| Compound | Symmetry | Method | Remark | Result |
|---|---|---|---|---|
| orthorhombic Y₃GaSe₂ | #71 | GGA-PBEsol | - | volume of the unit cell (12 atoms) 283.4 Å³; volume per atom 23.61 Å³ |
| trigonal Nb₅N₄ | #157 | r²SCAN | - | volume of the unit cell 626.9 Å³; number of formula units Z 6 |
| monoclinic BaSrCaAg₃O₆ | #8 | GGA-PBEsol | - | volume of the unit cell 354.2 Å³; number of formula units Z 2; volume per atom 14.76 Å³ |
| hexagonal ScCuGe | #186 | r²SCAN | - | volume of the unit cell 97.74 Å³; number of formula units Z 2; volume per atom 16.29 Å³ |
| tetragonal CuRuO₄ | #88 | r2SCAN+rVV10 | - | volume of the unit cell 268.6 Å³; number of formula units Z 4 |
| monoclinic CaTlInBr₂Cl₂ | #8 | LDA | doubtful: it relaxed to a cell whose proportions differ from the given one's by over 8% | volume of the unit cell 383.6 Å³; number of atoms in the cell 14 |
| monoclinic Sr₂Pd₂Ga | #15 | r²SCAN | - | volume of the unit cell (20 atoms) 479.8 Å³ |
| rhombohedral ScMg₂Au₄Zn | #166 | r²SCAN | - | volume of the unit cell (hexagonal axes) 420.7 Å³; number of formula units Z 3 |
| D022 TaAl₃ | - | MS-PBEl | - | volume of the unit cell (Z = 2) 126.4 Å³ |
| CaTa2NbO6 | Immm | r²SCAN | - | volume of the unit cell (40 atoms) 483.2 Å³ |
| orthorhombic RbMgAuS₂ | #67 | r²SCAN | - | volume of the unit cell 516.9 Å³; number of formula units Z 4 |
| orthorhombic RhAl | #62 | r²SCAN | - | volume of the unit cell 115.0 Å³; number of atoms in the cell 8; volume per atom 14.38 Å³ |
| vacancy-ordered double perovskite Rb₂SeBr₆ | - | PET-MAD-S 1.6 (machine-learned potential) | - | volume of the unit cell 1205 Å³; number of formula units Z 4 |
| SrGeO3 | P212121 | r²SCAN | - | volume of the unit cell 299.8 Å³; number of formula units Z 4 |
| Ga4SnS7 | Pc | rev-vdW-DF2 | - | volume of the unit cell (24 atoms) 557.8 Å³; volume per atom 23.24 Å³ |
| hexagonal Zr₆AgBi₂ | #189 | GGA-PBEsol | - | volume of the unit cell 201.7 Å³; number of atoms in the cell 9 |
| orthorhombic CuMg₃Zn₂ | #38 | HSE | - | volume of the unit cell 217.1 Å³; number of formula units Z 2; volume per atom 18.09 Å³ |
| hexagonal Y₃PdAl₃Ge₂ | #189 | r²SCAN | - | volume of the unit cell 178.4 Å³; number of formula units Z 1 |
| tetragonal YLuPAsO₈ | #119 | r²SCAN | - | volume of the unit cell (24 atoms) 294.6 Å³ |
| orthorhombic BaIr₂Si₂ | #70 | r²SCAN | - | volume of the unit cell 819.2 Å³; number of formula units Z 8 |
| orthorhombic Ca₂In₂I₅Cl | #38 | GGA-PBEsol | - | volume of the unit cell 714.2 Å³; number of atoms in the cell 20; volume per atom 35.71 Å³ |
| L12 HfPt3 | Pm-3m | LDA | - | volume of the unit cell 62.19 Å³; number of atoms in the cell 4 |
| hexagonal SrPd₉SbP₄ | #186 | r²SCAN | - | volume of the unit cell (Z = 2) 532.8 Å³ |
| monoclinic Lu(OH)₂Cl | #11 | r2SCAN+rVV10 | - | volume of the unit cell 135.6 Å³; number of atoms in the cell 12 |
| tetragonal InGeS | #129 | HSE | - | volume of the unit cell (6 atoms) 126.7 Å³; volume per atom 21.12 Å³ |
| Ag2InF5 | Immm | r²SCAN | - | volume of the unit cell 237.6 Å³; number of atoms in the cell 16 |
| Heusler Fe₂MnSi | - | LDA | - | volume of the unit cell 163.5 Å³; number of atoms in the cell 16; volume per atom 10.22 Å³ |
| cubic SrPbTi₂O₆ | #225 | GGA-PBE | - | volume of the unit cell 495.3 Å³; number of atoms in the cell 40 |
| Mg2In2O5 | P63/mmc | GGA-PBEsol | - | volume of the unit cell (18 atoms) 233.5 Å³ |
| Cu3In3SiSe8 | P-4 | HSE | - | volume of the unit cell 376.1 Å³; number of atoms in the cell 15 |
| trigonal Sn₂SiS₂Se₄ | #156 | PET-OMat-S+D3(BJ) (machine-learned potential) | - | volume of the unit cell 209.1 Å³; number of atoms in the cell 9 |
| tetragonal MgPd₂Ga | #123 | vdW-DF-cx | - | volume of the unit cell 59.99 Å³; number of formula units Z 1 |